Computed values

[r2SCAN+rVV10] NaIBr3 [P-1]: dNN(Br–Br) = 2.45 Å, shortest I–Br distance = 2.67 Å, shortest Na–Br distance = 2.93 Å
[r2SCAN+U] Cu2AsPO7 [Cm]: shortest P–O distance = 1.51 Å, shortest As–O distance = 1.67 Å, shortest Cu–O distance = 1.92 Å
[DFT-r2SCAN] Na2ZnGeS4 [I-4]: shortest Ge–S distance = 2.22 Å, shortest Zn–S distance = 2.33 Å, shortest Na–S distance = 2.73 Å
[DFT-r2SCAN] MgPdSn [P-62m]: shortest Pd–Sn distance = 2.74 Å, shortest Mg–Pd distance = 2.91 Å